Simulation summary

Formula; Symmetry; Method; Co-site bond distance averaged over the first neighbor shell [Å]
LaYCo2CSi2; Cm; r2SCAN meta-GGA; 1.774